La2Co2NiPt (#51) (Pmma site ordering, fraction of unlike pairs = 100%) was studied in PBEsol+DMFT, where its maximum dynamically screened moment of a d shell in the paramagnetic state equals 0.616 Bohr magnetons, its largest equal-time local magnetic moment of any d shell equals 1.557 Bohr magnetons and its quasiparticle mass renormalisation equals 1.985.
Within r2SCAN meta-GGA, SrZr4(PO4)6 (R-3) is found to have a hole polaron coupling constant (Froehlich alpha) of 16.3 and a ⟨ħω_LO⟩ of 61 meV.
Within r2SCAN meta-GGA, an α-ZnP2O6(110) slab (terminated by O over P, from the bulk band edges) is found to have a surface ionization potential (IP) of 10.48 eV.
CoSi (#12) was studied in AM05, where its theoretical band gap equals 0.00 eV.
Within r2SCAN meta-GGA, alpha-Sr2V2O7 (P-1) is found to have a Raman shift of the strongest line of 924 cm-1, an area percentage of the strongest Raman peak of 20, a scattering efficiency of the strongest Raman-active phonon of 160 ×10⁻⁹ per cm per sr, a combined scattering efficiency of all Raman-active modes of 800 ×10⁻⁹ per cm per sr and a Tr(ε∞)/3 of 3.42.
Within r2SCAN+rVV10, Ba2AgZn3Bi4 (#115) is found to have a 400–700 nm absorption cross section per volume of a sphere in water in the small-particle limit of 13 μm²/μm³ and a 700–1350 nm absorption cross section per volume of a sphere in water in the small-particle limit of 6.4 μm²/μm³.
Within r2SCAN+rVV10, a SiSe2(110) slab (#14) (terminated by Se over Se and SiSe2) is found to have an energy of filled surface states above the top of the valence band of 0.11 eV and a mean in-plane tensile surface stress of 0.0 N/m.
Within r2SCAN+U, FeTi(BO3)2 (#148) is found to have a formation energy of -2.57 eV atom⁻¹.
CaRuRhC2 (I-4m2) was studied in r2SCAN meta-GGA, where its reflection dip wavelength λ_dip equals 430 nm and its R at the reflectance dip equals 34 %.
Within r2SCAN+SOC, In2F3 (#12) is found to have an intrinsic electrical conductivity divided by the relaxation time at 600 K of 2.1e-05 ×10¹⁸ per Ω m s and an intrinsic electrical conductivity divided by the relaxation time at 900 K of 0.0024 ×10¹⁸ per Ω m s.
Within r2SCAN shifted to the HSE06 gap, SrNi2S4 (#11) is found to have a theoretical offset of the absorption onset above the band gap of 0.12 eV, a direct-transition absorption onset at α = 10 × 10⁴ cm⁻¹ of 2.27 eV, a direct optical absorption coefficient α at λ = 589 nm of 4.9 per μm and a η_max of an ideal 0.5 μm thick solar cell (direct transitions only) of 21.8 %.
Within r2SCAN with HSE06 band edges, Al incorporated on the Mg sublattice (Al_Mg) in Sr3Mg2Cu2As4 (#164) (growth conditions giving the lowest defect formation energy) is found to have an E_form (EF at midgap) of 0.55 eV.
Within r2SCAN meta-GGA, Ba4BiTe2I (I4/mmm) is found to have a bulk modulus of 27 GPa.
Sr3AgF7 (#63) was studied in r2SCAN meta-GGA, where its me* equals 0.70 mₑ.
Bi2GeWO8 (#2) was studied in r2SCAN meta-GGA, where its shear modulus μ equals 69 GPa and its Young's modulus of elasticity equals 170 GPa.
Within r2SCAN meta-GGA, VNi7As2 (#139) is found to have an EFG tensor eigenvalue Vzz for V of 1.36 ×10²¹ V/m², a ηQ(V) of 0.00, a magnitude of CQ(V) of 1.71 MHz, a highest V NQR frequency of 0.367 MHz, an EFG tensor eigenvalue Vzz for As of 0.12 ×10²¹ V/m² and a ηQ(As) of 0.00.
Within r2SCAN+rVV10, C12H2AgCl2N4 (#13) is found to have a CIELAB lightness of 38, a CIELAB red-green coordinate a* of 5, a colour coordinate b* of -19 and a chroma (C*ab) of 20.
Within r2SCAN meta-GGA, AcAlIO6 (P312) is found to have a Drude plasma frequency of 0.56 eV, an rms band velocity at the Fermi level of 1.40 ×10⁵ m/s, a ρ0λ product of 288 ×10⁻¹⁶ Ω m², a minimum unscreened plasma frequency of 0.54 eV, a maximum Drude plasma frequency of 0.57 eV and a resistivity scaling figure of merit ρλ for the best axis of 284 ×10⁻¹⁶ Ω m².
Within r2SCAN meta-GGA, amorphous Si89Al6B5 oxynitride with 74% N (remark: a learned potential made the glass) is found to have a dielectric constant κ (static) of 7.409.
CaLaAuZn (F-43m) was studied in r2SCAN meta-GGA (remark: metallic, and in good metals electrons carry most of the heat), where its Wiedemann–Franz estimate of κe at T = 300 K equals 21 W m-1 K-1, its ratio of bulk to shear moduli (K/G) equals 2.44, its longitudinal sound velocity equals 3.46 km/s, its sound velocity vT (shear mode) equals 1.78 km/s, its Debye sound velocity vD equals 1.99 km/s, its θ_Debye equals 202 K and its lower limit of lattice thermal conductivity equals 0.45 W m-1 K-1.
Within r2SCAN meta-GGA, Ca3Pd2In3Ge (P-62m) is found to have a reflectivity (450 nm) of 56 %, a reflectivity (550 nm) of 58 %, a reflectivity (633 nm) of 54 % and a reflectivity (650 nm) of 55 %.
Within r2SCAN meta-GGA, Ag2ScInO4 (#164) is found to have a vibrational free energy at 50 K of 55 meV/atom, a vibrational free energy at 100 K of 52 meV/atom, a vibrational free energy at 200 K of 39 meV/atom, a vibrational free energy at 298 K of 17 meV/atom, a vibrational free energy at 600 K of -87 meV/atom and a vibrational free energy at 1000 K of -282 meV/atom.
PuCl3 (#176) was studied in LDA+U, where its maximum local spin moment equals 5.113 Bohr magnetons.
Within r2SCAN meta-GGA, N incorporated on the Se sublattice (N_Se) in Cu3AsSe4 (#121) (1/16 substitution) is found to have a DOS near EF (about ±0.4 eV) of 0.373 states/eV per atom.